{"formula": "monoclinic MnGe2F6", "sg": "P2_1/c", "xc": "r2SCAN+U", "electrons per atom (filled shells, Mn 3d)": 5.1, "band centre from the valence band top (filled shells, Mn 3d) [eV]": -1.78, "electrons per atom (filled shells, Ge 4s)": 1.6, "band centre from the valence band top (filled shells, Ge 4s) [eV]": -4.04, "electrons per atom (filled shells, Ge 4p)": 1.0, "band centre from the valence band top (filled shells, Ge 4p) [eV]": -3.56}
{"formula": "tetragonal CuPd3Sr2As4", "sg": "P-4m2", "xc": "r2SCAN", "electrons per atom (filled shells, As 4p)": 3.9, "band centre from the Fermi level (filled shells, As 4p) [eV]": -3.45}
{"formula": "tetragonal Ru2MgBaGe2", "sg": "P4mm", "xc": "r2SCAN", "electrons per atom (filled shells, Ba 5p)": 5.9, "band centre from the Fermi level (filled shells, Ba 5p) [eV]": -13.43, "electrons per atom (filled shells, Ru 4d)": 7.7, "band centre from the Fermi level (filled shells, Ru 4d) [eV]": -2.07, "electrons per atom (filled shells, Ge 4s)": 1.5, "band centre from the Fermi level (filled shells, Ge 4s) [eV]": -8.76}
{"formula": "orthorhombic SnVTi6", "sg": "Amm2", "xc": "r2SCAN", "electrons per atom (filled shells, Sn 5p)": 3.3, "band centre from the Fermi level (filled shells, Sn 5p) [eV]": -3.25}
{"formula": "rhombohedral IrSr3KO6", "sg": "R-3c", "xc": "r2SCAN", "electrons per atom (filled shells, K 3p)": 5.9, "band centre from the valence band top (filled shells, K 3p) [eV]": -13.22, "electrons per atom (filled shells, Ir 5d)": 6.4, "band centre from the valence band top (filled shells, Ir 5d) [eV]": -4.61, "electrons per atom (filled shells, O 2p)": 5.1, "band centre from the valence band top (filled shells, O 2p) [eV]": -3.22}
{"formula": "monoclinic RhFe3As8", "sg": "P2/m", "xc": "r2SCAN", "electrons per atom (filled shells, As 4p)": 3.4, "band centre from the Fermi level (filled shells, As 4p) [eV]": -3.92}
{"formula": "tetragonal ZnZr2Hf", "sg": "P4/mmm", "xc": "r2SCAN", "electrons per atom (filled shells, Hf 5d)": 3.0, "band centre from the Fermi level (filled shells, Hf 5d) [eV]": -1.47, "electrons per atom (filled shells, Zr 4d)": 3.3, "band centre from the Fermi level (filled shells, Zr 4d) [eV]": -1.54, "electrons per atom (filled shells, Zn 3d)": 9.9, "band centre from the Fermi level (filled shells, Zn 3d) [eV]": -7.30}
{"formula": "tetragonal Zn4Rh", "sg": "I4/m", "xc": "r2SCAN", "electrons per atom (filled shells, Rh 4d)": 8.9, "band centre from the Fermi level (filled shells, Rh 4d) [eV]": -2.30, "electrons per atom (filled shells, Zn 3d)": 10, "band centre from the Fermi level (filled shells, Zn 3d) [eV]": -7.54}
{"formula": "tetragonal MnBiO4", "sg": "I4_1md", "xc": "r2SCAN+U", "electrons per atom (filled shells, O 2p)": 5.0, "band centre from the Fermi level (filled shells, O 2p) [eV]": -3.71}
{"formula": "MgOsF6", "sg": "R-3", "xc": "r2SCAN", "electrons per atom (filled shells, Os 5d)": 5.4, "band centre from the valence band top (filled shells, Os 5d) [eV]": -4.06, "electrons per atom (filled shells, F 2p)": 5.6, "band centre from the valence band top (filled shells, F 2p) [eV]": -5.90}
{"formula": "monoclinic CoFe7", "sg": "C2/m", "xc": "r2SCAN", "electrons per atom (filled shells, Fe 3d)": 6.8, "band centre from the Fermi level (filled shells, Fe 3d) [eV]": -2.39, "electrons per atom (filled shells, Co 3d)": 7.8, "band centre from the Fermi level (filled shells, Co 3d) [eV]": -2.53}
{"formula": "M′-samarium orthotantalate", "xc": "r2SCAN", "electrons per atom (filled shells, Sm 5d)": 1.1, "band centre from the valence band top (filled shells, Sm 5d) [eV]": -2.75, "electrons per atom (filled shells, Ta 5d)": 2.3, "band centre from the valence band top (filled shells, Ta 5d) [eV]": -3.41, "electrons per atom (filled shells, O 2p)": 4.9, "band centre from the valence band top (filled shells, O 2p) [eV]": -2.08}